## beta-Cr2P2O7
r2SCAN+U results
energy above hull (E_hull): 45 meV/atom
density: 3.58 g/cm^3

## hexagonal Zn3ScP3 (P63/mmc, No. 194)
r2SCAN results
energy above hull (E_hull): 16 meV/atom
cohesive energy Ec: 3.32 eV atom⁻¹
density: 4.33 g/cm^3

## C15H11IO2S (P-1)
r2SCAN+rVV10 results
energy above hull (E_hull): 240 meV/atom
cohesive energy Ec: 5.11 eV atom⁻¹
density: 1.93 g/cm^3
SOC-corrected formation energy: -0.053 eV atom⁻¹

## monoclinic LaNI (C2/m, No. 12)
r2SCAN+rVV10 results
energy above hull (E_hull): 37 meV/atom
cohesive energy Ec: 5.07 eV atom⁻¹
density: 5.83 g/cm^3
SOC-corrected formation energy: -1.572 eV atom⁻¹

## monoclinic NaH4PO8S (P21, No. 4)
r2SCAN+rVV10 results
energy above hull (E_hull): 0.0 meV/atom
cohesive energy Ec: 4.31 eV atom⁻¹
density: 2.36 g/cm^3

## monoclinic Na3Au(S2O3)2·2H2O (P21/c, No. 14)
r2SCAN results
energy above hull (E_hull): 49 meV/atom
cohesive energy Ec: 3.84 eV atom⁻¹
density: 3.15 g/cm^3
SOC-corrected formation energy: -1.309 eV atom⁻¹
expt.: density 3.09 g/cm³ (298 K)

## tetragonal NiMg2F6 (P42/mnm, No. 136)
r2SCAN+U results
energy above hull (E_hull): 2 meV/atom
density: 3.73 g/cm^3

## TlCuCoCl4 (I-4)
r2SCAN+U+rVV10 results
energy above hull (E_hull): 77 meV/atom
density: 4.19 g/cm^3
SOC-corrected formation energy: -0.859 eV atom⁻¹

## tetragonal GaAg2TlS4 (I-4, No. 82)
r2SCAN results
energy above hull (E_hull): 16 meV/atom
cohesive energy Ec: 3.24 eV atom⁻¹
density: 5.44 g/cm^3
SOC-corrected formation energy: -0.422 eV atom⁻¹

## orthorhombic VZrO2Cl2 (Pmm2, No. 25)
r2SCAN+U+rVV10 results
energy above hull (E_hull): 182 meV/atom
density: 3.73 g/cm^3

## monoclinic ReRaN3 (C2/c, No. 15)
r2SCAN results
energy above hull (E_hull): 0.0 meV/atom
cohesive energy Ec: 5.29 eV atom⁻¹
density: 7.61 g/cm^3
SOC-corrected formation energy: -0.598 eV atom⁻¹

## monoclinic C8H16HgN6S2 (C2/c, No. 15)
r2SCAN+rVV10 results
energy above hull (E_hull): 192 meV/atom
cohesive energy Ec: 4.15 eV atom⁻¹
density: 2.11 g/cm^3
SOC-corrected formation energy: -0.073 eV atom⁻¹

## cubic FeNa6H8 (Fm-3m, No. 225)
r2SCAN results
energy above hull (E_hull): 49 meV/atom
cohesive energy Ec: 2.19 eV atom⁻¹
density: 1.81 g/cm^3

## NaLiPdSe2 (Cmc21)
r2SCAN results
energy above hull (E_hull): 29 meV/atom
cohesive energy Ec: 3.32 eV atom⁻¹
density: 4.80 g/cm^3

## tetragonal Zn2Ag3F7 (I4/mmm, No. 139)
r2SCAN results
energy above hull (E_hull): 37 meV/atom
cohesive energy Ec: 3.32 eV atom⁻¹
density: 6.15 g/cm^3

## monoclinic RuP3O9 (P21/c, No. 14)
r2SCAN results
energy above hull (E_hull): 12 meV/atom
cohesive energy Ec: 5.23 eV atom⁻¹
density: 2.86 g/cm^3

## PdSiSeS2 (C2/m)
r2SCAN+rVV10 results
energy above hull (E_hull): 36 meV/atom
cohesive energy Ec: 4.19 eV atom⁻¹
density: 4.24 g/cm^3

## Na3NiGa2O6 (C2/m)
r2SCAN+U results
energy above hull (E_hull): 18 meV/atom
density: 4.99 g/cm^3

## GeSbSe2I (C2/m)
r2SCAN+rVV10 results
energy above hull (E_hull): 55 meV/atom
cohesive energy Ec: 3.00 eV atom⁻¹
density: 5.62 g/cm^3
SOC-corrected formation energy: -0.253 eV atom⁻¹

## orthorhombic Ag2ClF2 (Fddd, No. 70)
r2SCAN results
energy above hull (E_hull): 10 meV/atom
cohesive energy Ec: 2.80 eV atom⁻¹
density: 5.70 g/cm^3

## cubic PbPtZr (F-43m, No. 216)
r2SCAN results
energy above hull (E_hull): 0.0 meV/atom
cohesive energy Ec: 5.61 eV atom⁻¹
density: 12.14 g/cm^3
SOC-corrected formation energy: -0.871 eV atom⁻¹

## monoclinic CH3CoNa3O7P2 (P21/m, No. 11)
r2SCAN+rVV10 results
energy above hull (E_hull): 74 meV/atom
cohesive energy Ec: 4.67 eV atom⁻¹
density: 2.74 g/cm^3

## tetragonal Pt4Ti3As4 (I-42m, No. 121)
r2SCAN results
energy above hull (E_hull): 46 meV/atom
cohesive energy Ec: 5.22 eV atom⁻¹
density: 9.77 g/cm^3
SOC-corrected formation energy: -0.824 eV atom⁻¹

## monoclinic C8H8Cl2O6 (P21/c, No. 14)
r2SCAN+rVV10 results
energy above hull (E_hull): 159 meV/atom
cohesive energy Ec: 4.81 eV atom⁻¹
density: 1.83 g/cm^3